## CsCuSe [No. 63], -2.4% uniaxial strain parallel to [100]
DFT (PBEsol) results
lowest optical-branch frequency at the BZ center (negative for an imaginary mode): 22.96 cm-1
average electronic part of the relative permittivity: 4.605
directionally averaged long-wavelength refractive index: 2.146

## In₃AlAs₃Sb [No. 25], external pressure of 2 GPa
HSE06 hybrid DFT results
lowest optical-branch frequency at the BZ center (negative for an imaginary mode): 41.27 cm-1

## Ge₂Sn₄SiC [No. 38], +1.6% uniaxial strain parallel to [100]
HSE06 hybrid DFT results
lowest optical-branch frequency at the BZ center (negative for an imaginary mode): 47.78 cm-1

## CaLa₂Te₃ [No. 164], shear strain of +5.4% between the [0001] and [11̄00] directions
r2SCAN meta-GGA results
lowest optical-branch frequency at the BZ center (negative for an imaginary mode): 66.57 cm-1

## KAlPH [P63mc]
PET-OMat-S (machine-learned potential) results
lowest optical-branch frequency at the BZ center (negative for an imaginary mode): 74.27 cm-1

## HfSeTe [P3m1], at 1.5 GPa
rVV10 results
lowest optical-branch frequency at the BZ center (negative for an imaginary mode): 85.59 cm-1

## In₂TiO₅ [No. 63]
DFT (PBEsol) results
lowest optical-branch frequency at the BZ center (negative for an imaginary mode): 88.22 cm-1
average electronic part of the relative permittivity: 4.928
mean phonon thermal conductivity κph at a temperature of 300 K: 4.750 W/(m K)
isotopically pure lattice thermal conductivity κ_pure at 300 K, averaged over x, y and z: 4.753 W/(m K)
directionally averaged long-wavelength refractive index: 2.220

## LaNi₂Ge₂ [No. 139]
DFT (PBEsol) results
lowest optical-branch frequency at the BZ center (negative for an imaginary mode): 25.08 cm-1

## Ga9NAs8 [P31m], +1.6% biaxial strain in the (10-10) plane
DFT (PBEsol) results
remark: doubtful: differences from other cells or methods may come from unequal k-meshes, smearings or other settings
lowest optical-branch frequency at the BZ center (negative for an imaginary mode): 54.55 cm-1

## Bi₄Sb₂Se₃ [No. 164]
DFT-LDA results
lowest optical-branch frequency at the BZ center (negative for an imaginary mode): -28.80 cm-1

## CaGeO₂S [No. 99]
MACE-MPA-0 (machine-learned potential) results
lowest optical-branch frequency at the BZ center (negative for an imaginary mode): 139.7 cm-1

## MnAg2AuS4 [I-42m]
HSE06 hybrid DFT results
lowest optical-branch frequency at the BZ center (negative for an imaginary mode): -43.90 cm-1

## Rb₂K₃AgO₂Te [No. 25], (100) biaxial strain, ε∥ = +3%, ε⊥ = 0
r2SCAN meta-GGA results
lowest optical-branch frequency at the BZ center (negative for an imaginary mode): 47.00 cm-1
average electronic part of the relative permittivity: 3.170
directionally averaged long-wavelength refractive index: 1.780

## BeO [No. 216], (001) in-plane biaxial strain of -1.5%
r2SCAN meta-GGA results
lowest optical-branch frequency at the BZ center (negative for an imaginary mode): 719.9 cm-1
mean phonon thermal conductivity κph at a temperature of 300 K: 464.9 W/(m K)
κ_lat ⊥ c at 300 K: 468.1 W/(m K)
lattice thermal conductivity in the c direction at 300 K: 458.6 W/(m K)
isotopically pure lattice thermal conductivity κ_pure at 300 K, averaged over x, y and z: 478.4 W/(m K)
lab value: unstrained BeO (P63mc): thermal conductivity = 250 W/(m K) (substrate); unstrained BeO (bromellite, P63mc): thermal conductivity = 370 W/(m K) (in the basal plane); unstrained BeO (wurtzite, P63mc): thermal conductivity = 250 W/(m K) (ceramic)

## V₃IrGeSi₃ [No. 146], with the lattice vectors of Co₃IrGeSi₃
r2SCAN meta-GGA results
lowest optical-branch frequency at the BZ center (negative for an imaginary mode): 140.9 cm-1

## TlScF₆ [No. 148], +3.6% uniaxial strain parallel to [0001]
DFT (PBEsol) results
remark: doubtful: two programs disagree under PBEsol
lowest optical-branch frequency at the BZ center (negative for an imaginary mode): 85.20 cm-1
optical anisotropy Δn (ne − no): 0.045

## InAlTe₂ [No. 140]
DFT (PBEsol) results
lowest optical-branch frequency at the BZ center (negative for an imaginary mode): -30.43 cm-1

## CsRbBr2 [R-3m]
DFT (PBEsol) results
lowest optical-branch frequency at the BZ center (negative for an imaginary mode): 53.10 cm-1
average electronic part of the relative permittivity: 2.628
directionally averaged long-wavelength refractive index: 1.621
optical anisotropy Δn (ne − no): 0.003

## ScIn₂Al [No. 119]
AM05 results
lowest optical-branch frequency at the BZ center (negative for an imaginary mode): 87.77 cm-1

## BaCu₂S₂ [No. 139], -1.5% uniaxial strain parallel to [110]
DFT (PBEsol) results
lowest optical-branch frequency at the BZ center (negative for an imaginary mode): 69.92 cm-1

## NiPdZn₂As₂ [No. 115], +1.5% strain along [100], no Poisson relaxation
r2SCAN meta-GGA results
lowest optical-branch frequency at the BZ center (negative for an imaginary mode): 61.83 cm-1

## CdSe [No. 160], -1% uniaxial strain parallel to [11̄00]
DFT (PBEsol) results
lowest optical-branch frequency at the BZ center (negative for an imaginary mode): 23.79 cm-1

## spinel Ni₂GeO₄, external pressure of 12 GPa
r2SCAN meta-GGA results
lowest optical-branch frequency at the BZ center (negative for an imaginary mode): 174.8 cm-1

## FePdNi2N [P4/mmm]
MACE-MPA-0 (machine-learned potential) results
lowest optical-branch frequency at the BZ center (negative for an imaginary mode): 83.97 cm-1